Computed values

LiPbUS₄ (space group No. 74) by DFT (r2SCAN) -> energy above the hull (EAH) 51 meV atom⁻¹, energy of cohesion 4.38 eV/atom, calculated density 5.64 g/cm3, DFT+SOC formation energy -1.255 eV/atom
Ba₂HfTcO₆ (space group No. 225) by DFT (r2SCAN) -> energy above the hull (EAH) 0.0 meV atom⁻¹, energy of cohesion 6.41 eV/atom, calculated density 7.76 g/cm3, DFT+SOC formation energy -3.035 eV/atom
Hf₃Sn₂S₈ (space group No. 12) by DFT (r2SCAN) -> energy above the hull (EAH) 64 meV atom⁻¹, energy of cohesion 5.13 eV/atom, calculated density 5.28 g/cm3, DFT+SOC formation energy -1.340 eV/atom
Zn2V3O8 (space group P63mc) by r²SCAN+U -> energy above the hull (EAH) 35 meV atom⁻¹, calculated density 4.99 g/cm3
Cs₈O₃Cl₂ (space group No. 12) by r²SCAN+rVV10 -> energy above the hull (EAH) 47 meV atom⁻¹, energy of cohesion 2.85 eV/atom, calculated density 4.00 g/cm3
Na₃Ga₃GeO₈ (space group No. 166) by DFT (r2SCAN) -> energy above the hull (EAH) 10 meV atom⁻¹, energy of cohesion 4.57 eV/atom, calculated density 4.91 g/cm3
CaMg₂Bi₂ (space group No. 164) by r²SCAN+rVV10 -> energy above the hull (EAH) 0.0 meV atom⁻¹, energy of cohesion 2.89 eV/atom, calculated density 5.66 g/cm3, DFT+SOC formation energy -0.669 eV/atom [lab value: density 5.8 g/cm³ (Al2CaSi2 type, direct density measurement)]
C₉H₁₅NO₂ (space group No. 1) by r²SCAN+rVV10 -> energy above the hull (EAH) 107 meV atom⁻¹, energy of cohesion 4.54 eV/atom, calculated density 1.27 g/cm3
BaNiF6 (space group R-3m) by r²SCAN+U -> energy above the hull (EAH) 27 meV atom⁻¹, calculated density 4.71 g/cm3
C₁₃H₁₅N₃O₂ (space group No. 2) by r²SCAN+rVV10 -> energy above the hull (EAH) 184 meV atom⁻¹, energy of cohesion 4.87 eV/atom, calculated density 1.44 g/cm3
Li₂PbUCl₈ (space group No. 2) by r²SCAN+U -> energy above the hull (EAH) 34 meV atom⁻¹, calculated density 3.56 g/cm3
NaY(CN₂)₂ (space group No. 60) by DFT (r2SCAN) -> energy above the hull (EAH) 0.0 meV atom⁻¹, energy of cohesion 5.82 eV/atom, calculated density 2.79 g/cm3
Li₃Ce₃HfSe₈ (space group No. 166) by r²SCAN+rVV10 -> energy above the hull (EAH) 36 meV atom⁻¹, energy of cohesion 4.91 eV/atom, calculated density 5.42 g/cm3, DFT+SOC formation energy -1.824 eV/atom
Na₂MgBr₄ (space group No. 65) by r²SCAN+rVV10 -> energy above the hull (EAH) 12 meV atom⁻¹, energy of cohesion 3.18 eV/atom, calculated density 3.35 g/cm3
Rb2Cd2Si2O7 (space group P-31m) by DFT (r2SCAN) -> energy above the hull (EAH) 21 meV atom⁻¹, energy of cohesion 4.78 eV/atom, calculated density 5.34 g/cm3
CdUMoO₆ (space group No. 102) by r²SCAN+U -> energy above the hull (EAH) 85 meV atom⁻¹, calculated density 7.52 g/cm3
Mg₂RuH₄ (space group No. 63) by DFT (r2SCAN) -> energy above the hull (EAH) 0.0 meV atom⁻¹, energy of cohesion 3.12 eV/atom, calculated density 3.66 g/cm3
CuGaCrO₄ (space group No. 91) by r²SCAN+U -> energy above the hull (EAH) 40 meV atom⁻¹, calculated density 5.79 g/cm3
Au(SeO₃)Br (space group No. 2) by r²SCAN+rVV10 -> energy above the hull (EAH) 0.0 meV atom⁻¹, energy of cohesion 3.25 eV/atom, calculated density 6.12 g/cm3, DFT+SOC formation energy -0.501 eV/atom
MnSbO₄ (space group No. 60) by r²SCAN+U -> energy above the hull (EAH) 11 meV atom⁻¹, calculated density 5.98 g/cm3, DFT+SOC formation energy -1.811 eV/atom
Ag₂V₂O₇ (space group No. 12) by DFT (r2SCAN) -> energy above the hull (EAH) 59 meV atom⁻¹, energy of cohesion 4.81 eV/atom, calculated density 4.41 g/cm3
Na2CuSbS3 (space group P21/c) by DFT (r2SCAN) -> energy above the hull (EAH) 0.0 meV atom⁻¹, energy of cohesion 3.32 eV/atom, calculated density 3.51 g/cm3, DFT+SOC formation energy -0.822 eV/atom
V₂Co₂GaSb (space group No. 122) by DFT (r2SCAN) -> energy above the hull (EAH) 82 meV atom⁻¹, energy of cohesion 4.25 eV/atom, calculated density 7.66 g/cm3, DFT+SOC formation energy -0.221 eV/atom
CaHfTi2O7 (space group P-1) by DFT (r2SCAN) -> energy above the hull (EAH) 0.0 meV atom⁻¹, energy of cohesion 6.95 eV/atom, calculated density 5.62 g/cm3, DFT+SOC formation energy -3.518 eV/atom